Simulation summary

- Mg2NF(101) (I4_1/amd)/AlGa3N4(010) (Cm) [wurtzite (11-20)]: r2SCAN+rVV10 with HSE06 band edges valence band offset Ev(Mg2NF) − Ev(AlGa3N4) 0.422 eV, conduction band offset Ec(Mg2NF) − Ec(AlGa3N4) 0.362 eV
- NdOCl(001) (P4/nmm)/CaMg2Bi2(0001) (P-3m1): r2SCAN+rVV10 with HSE06 band edges (remark: 4f levels left out) valence band offset Ev(NdOCl) − Ev(CaMg2Bi2) -5.23 eV
- I4/mmm Bi2O2Se(103) on P-4m2 Ga2AsP(100) [zincblende (110)]: r2SCAN+rVV10 with HSE06 band edges valence band offset Ev(Bi2O2Se) − Ev(Ga2AsP) -0.80 eV
- PbTe(100) (Fm-3m)/BAs(110) (F-43m): r2SCAN+rVV10 with HSE06 band edges valence band offset Ev(PbTe) − Ev(BAs) -0.324 eV, conduction band offset Ec(PbTe) − Ec(BAs) -1.69 eV
- SiC(110) (F-43m)/ScNiBi(110) (F-43m): r2SCAN+rVV10 with HSE06 band edges valence band offset Ev(SiC) − Ev(ScNiBi) -1.84 eV, conduction band offset Ec(SiC) − Ec(ScNiBi) 0.177 eV
- SnF3(110) (Fm-3m)/YNiBi(110) (F-43m), lattice match 2: r2SCAN+rVV10 with HSE06 band edges valence band offset Ev(SnF3) − Ev(YNiBi) -2.69 eV, conduction band offset Ec(SnF3) − Ec(YNiBi) 1.06 eV
- F-43m CuBr(110) on F-43m CdTe(110): r2SCAN+rVV10 with HSE06 band edges valence band offset Ev(CuBr) − Ev(CdTe) 0.247 eV, conduction band offset Ec(CuBr) − Ec(CdTe) 1.14 eV
- Te(10-10) (P3_121)/La2Zr2O7(110) (Fd-3m): r2SCAN+rVV10 with HSE06 band edges valence band offset Ev(Te) − Ev(La2Zr2O7) 2.04 eV, conduction band offset Ec(Te) − Ec(La2Zr2O7) -3.09 eV
- La2O3(0001) (P-3m1)/Si(111) (Fd-3m): r2SCAN+rVV10 with HSE06 band edges valence band offset Ev(La2O3) − Ev(Si) -3.38 eV, conduction band offset Ec(La2O3) − Ec(Si) 0.783 eV [experimental value: the interface of Si with La2O3: valence band offset 3 eV (Si's edge is the higher, film, XPS), conduction band offset 2.3 eV (in size, film, XPS)]
- I-42d CdGeAs2(101) on I-42m Cu2HgSiTe4(001): r2SCAN+rVV10 with HSE06 band edges valence band offset Ev(CdGeAs2) − Ev(Cu2HgSiTe4) -0.18 eV, conduction band offset Ec(CdGeAs2) − Ec(Cu2HgSiTe4) -0.42 eV
- SrWO4(001) (I4_1/a)/SrO(100) (Fm-3m): r2SCAN+rVV10 with HSE06 band edges valence band offset Ev(SrWO4) − Ev(SrO) -1.95 eV, conduction band offset Ec(SrWO4) − Ec(SrO) -0.771 eV
- Ge(100) (Fd-3m)/As2Te3(100) (C2/m): r2SCAN+rVV10 with HSE06 band edges valence band offset Ev(Ge) − Ev(As2Te3) 0.488 eV, conduction band offset Ec(Ge) − Ec(As2Te3) 0.494 eV
- Ge(100) (Fd-3m)/SrBi2Ta2O9(100) (Cmc2_1): r2SCAN+rVV10 with HSE06 band edges valence band offset Ev(Ge) − Ev(SrBi2Ta2O9) 3.44 eV, conduction band offset Ec(Ge) − Ec(SrBi2Ta2O9) 0.38 eV
- NbRuSb(110) (F-43m)/TiNiSn(110) (F-43m): r2SCAN+rVV10 with HSE06 band edges valence band offset Ev(NbRuSb) − Ev(TiNiSn) 0.06 eV, conduction band offset Ec(NbRuSb) − Ec(TiNiSn) 0.46 eV
- Ba3P14(010) (P2_1/c)/Ca2SnO4(101) (Pbam): r2SCAN+rVV10 with HSE06 band edges valence band offset Ev(Ba3P14) − Ev(Ca2SnO4) 1.73 eV, conduction band offset Ec(Ba3P14) − Ec(Ca2SnO4) -0.306 eV
- P42/mnm MgSb2O6(100) on Fd-3m Ge(100): r2SCAN+rVV10 with HSE06 band edges valence band offset Ev(MgSb2O6) − Ev(Ge) -2.60 eV, conduction band offset Ec(MgSb2O6) − Ec(Ge) -0.00138 eV